DFT results

Crystal	Symmetry	Case	Theory	Remark	Result
Au3Cu	#139	+1.2% equibiaxial strain in (100)	PET-OMAD-S (machine-learned potential)	without LO-TO splitting	ω_max(Γ) 160 cm^-1
La2GaN3	#15	mobile holes (h⁺)	r2SCAN with spin–orbit coupling	-	thermoelectric power at 300 K and a carrier density of 1e+18 cm⁻³ 596 μV/K; thermoelectric power at 300 K and a carrier density of 1e+19 cm⁻³ 399 μV/K; thermoelectric power at 300 K and a carrier density of 1e+20 cm⁻³ 215 μV/K; thermoelectric power at 300 K and a carrier density of 1e+21 cm⁻³ 81 μV/K
macedonite (PbTiO3)	-	Mg on the Ti site, substituted fraction x = 1/8	r2SCAN	-	energy of substitution 5.63 eV
Sr2Sc2Bi2As	#139	-	r2SCAN+rVV10	-	bare conduction-electron plasma energy E_p 2.13 eV; lowest principal unscreened plasma frequency 0.97 eV; lowest plasmon energy ħω_pl 11.59 eV; solar absorptance at zero transmittance 61 %; visible light transmission (VLT) through a 10 nm film 35 %; hyperbolic spectral bandwidth Δ(ħω) 0.00 eV
K2UO4	#139	Sr on the K site	r2SCAN with HSE06 band edges	-	ZPL position for hole capture by a center of charge 0 2.79 eV; Franck-Condon shift d_FC for capture of a hole by a center of charge 0 0.35 eV; E_em (radiative h⁺ capture, initial charge 0) 2.44 eV; PL FWHM (300 K, hole capture, initial charge 0) 0.32 eV
Mg8Zr	#139	-	r2SCAN	-	bare conduction-electron plasma energy E_p 3.78 eV; lowest principal unscreened plasma frequency 3.14 eV; lowest plasmon energy ħω_pl 11.85 eV; −ε′/ε″ (633 nm) 0.54; solar absorptance at zero transmittance 27 %; visible light transmission (VLT) through a 10 nm film 14 %
Ag4Zn5	#139	-	r2SCAN	-	Ag 4d orbital occupancy per atom 9.9; normalized first moment of the occupied Ag 4d projected density of states about E_F -5.35 eV; Zn 3d orbital occupancy per atom 10; normalized first moment of the occupied Zn 3d projected density of states about E_F -7.87 eV
In3TePS	#156	-	PBEsol	-	lowest ω_opt(Γ) (< 0 if imaginary) 62.29 cm^-1; basal-plane ρ_e-ph at 300 K 19.37 micro-ohm cm; phonon-induced electrical resistivity in the c direction at 300 K 20.12 micro-ohm cm; electron-phonon coupling parameter 0.526; electronic mean free path ℓ at 300 K 8.051 nm
Sr3Ag2Bi3	#63	-	r2SCAN+rVV10	-	heat of formation -0.72 eV per atom
Cu2MgSiTe3S	#8	Li on the Mg site	r2SCAN+rVV10 with HSE06 band edges	-	charge-state transition level (0/-1) referenced to the VBM 0.06 eV; charge-state transition level (0/-1) under the CBM 1.66 eV
CrAlSe3	#36	isolated sheet, 2-layer slab	vdW-DF-cx	-	surface electron affinity (EA) 5.16 eV
Ag2In3Sn4	#12	Sn-119 Moessbauer spectrometry	r2SCAN	-	average isomer shift relative to CaSnO3 or SnO2 2.49 mm/s